{"compound": "monoclinic YPO₄·2H₂O", "space_group": "#15", "method": "r2SCAN+rVV10", "elastic stiffness constant C44 [GPa]": 25.4, "elastic stiffness constant C55 [GPa]": 40.8, "elastic stiffness constant C66 [GPa]": 17.3, "elastic stiffness constant C15 [GPa]": -16.7, "elastic stiffness constant C25 [GPa]": -11.2, "elastic stiffness constant C35 [GPa]": -19.5}
{"compound": "Ag2ZnGa", "space_group": "Imm2", "method": "r²SCAN", "principal EFG component V_zz at the Ag site [×10²¹ V/m²]": 1.21, "Ag-site field-gradient asymmetry parameter": 0.22, "principal EFG component V_zz at the Zn site [×10²¹ V/m²]": -3.38, "Zn-site field-gradient asymmetry parameter": 0.07, "magnitude of C_Q(Zn) [MHz]": 9.97, "highest zero-field quadrupole resonance frequency of the Zn nuclei [MHz]": 2.99}
{"compound": "C30H32N6NiO4P2S4", "space_group": "P-1", "method": "r2SCAN+rVV10", "effective mass of holes in the a direction [m₀]": 4.8}
{"compound": "hexagonal Sn₆Nb₆Tb", "space_group": "#191", "method": "r²SCAN", "remark": "metallic, and in good metals electrons carry most of the heat", "bulk-to-shear modulus ratio": 1.54, "compressional wave velocity [km/s]": 5.24, "shear-wave speed c_s [km/s]": 3.09, "average acoustic velocity [km/s]": 3.43, "Debye temperature (Θ_D) [K]": 368, "amorphous limit of the lattice thermal conductivity [W/(m·K)]": 0.83}
{"compound": "rhombohedral Bi₂Sr₃Se₆", "space_group": "#166", "method": "rVV10", "lowest q = 0 optical phonon frequency ν_opt (minus sign if imaginary) [cm-1]": 24.02}
{"compound": "TiMn2Rh", "space_group": "P4/mmm", "method": "r²SCAN", "density [g/cm^3]": 7.49, "E_compound − E_competing phases [meV/atom]": 41, "E_coh per atom [eV atom⁻¹]": 4.56, "DOS at E_F [per eV per atom]": 0.59}
{"compound": "tetragonal Al₃NiY₄", "space_group": "#123", "method": "r²SCAN", "avg. Bader vol. (Y) [Å3]": 17.1, "avg. Bader vol. (Ni) [Å3]": 24.4, "avg. Bader vol. (Al) [Å3]": 28.6}
{"compound": "ZrPTe", "space_group": "Immm", "method": "r²SCAN", "remark": "metallic, and in good metals electrons carry most of the heat", "bulk-to-shear modulus ratio": 1.60, "compressional wave velocity [km/s]": 4.80, "shear-wave speed c_s [km/s]": 2.80, "average acoustic velocity [km/s]": 3.11, "Debye temperature (Θ_D) [K]": 324, "amorphous limit of the lattice thermal conductivity [W/(m·K)]": 0.71}
{"compound": "tetragonal SiO₂", "space_group": "#122", "system": "H interstitial", "method": "r2SCAN with HSE06 band edges", "ZPL for capture of a valence-band hole (initial charge state 0) [eV]": 4.87, "reorganisation energy λ for hole capture by a centre of charge 0 [eV]": 4.83}
{"compound": "trigonal Pb₂CaBa₃O₆", "space_group": "#164", "method": "r²SCAN", "Pb–O nearest-neighbor distance [Å]": 2.14, "Ca–O nearest-neighbor distance [Å]": 2.30, "Ba–O nearest-neighbor distance [Å]": 2.76}
{"compound": "monoclinic Hg₃Ba₂Sb₂", "space_group": "#12", "method": "r2SCAN+rVV10", "N(E_F) including spin-orbit coupling [per eV per atom]": 0.06}
{"compound": "cubic GaP (110)/orthorhombic Au₂O₃ (010) interface", "method": "r2SCAN+rVV10", "work of separation [J/m2]": 3.02, "d_min (film–substrate) [Å]": 1.91, "interface dipole barrier [eV]": -0.620}
{"compound": "cubic RhVSb", "space_group": "#216", "system": "under 2.5 GPa pressure", "method": "r²SCAN", "electronic DOS in a window of about ±0.2 eV centered on the Fermi energy [states/eV per atom]": 0.686, "average v_F [10⁵ m/s]": 2.007, "spin polarization near the Fermi level [%]": 99.76, "max. atomic spin moment m_s [μB]": 1.248}
{"compound": "cubic GaIrLi₂", "space_group": "#216", "system": "holes", "method": "r2SCAN + SOC", "remark": "The undoped crystal's own electrons and holes change the coefficient by 10 μV/K or more up to 10²¹ per cm³ at 300 K, up to 10²¹ at 600 K and up to 10²¹ at 900 K, and the second set's often at heavier doping and lower temperature too. Those values, of which some even have their sign reversed, hang on the overlap, and on giving electrons and holes the same relaxation time. HSE06 gives these bands no gap", "300 K Seebeck coefficient when doped to 1e+18 carriers per cubic centimeter [μV/K]": -5, "300 K Seebeck coefficient when doped to 1e+19 carriers per cubic centimeter [μV/K]": -5, "300 K Seebeck coefficient when doped to 1e+20 carriers per cubic centimeter [μV/K]": -5, "300 K Seebeck coefficient when doped to 1e+21 carriers per cubic centimeter [μV/K]": -5}
{"compound": "orthorhombic Fe₂LaSbO₆", "space_group": "#36", "method": "HSE", "mean AM spin splitting at the HSE06 level [eV]": 0.017}
{"compound": "monoclinic HgCu₂SiSe₃S", "space_group": "#8", "system": "at 300 kelvin", "method": "r²SCAN", "single-grain lattice thermal conductivity κ_l (a axis, 100 nm grain) [W/(m·K)]": 0.88, "intragranular κ_lat along the b axis (grain size 100 nm) [W/(m·K)]": 0.86, "lattice thermal conductivity along the c axis within a single 100 nm grain [W/(m·K)]": 0.75}